[r2SCAN+rVV10] ZrSiS–monolayer MoS₂ interface: rigid work of separation = 0.297 J/m2, interfacial spacing = 3.29 Å, WF of the contact = 4.84 eV, vacuum-level shift ΔE_vac upon sheet adsorption = 0.117 eV
[r2SCAN+rVV10] RuO₂ (110)–monolayer MoS₂ interface: rigid work of separation = 0.440 J/m2, interfacial spacing = 2.34 Å, WF of the contact = 5.51 eV, vacuum-level shift ΔE_vac upon sheet adsorption = -0.124 eV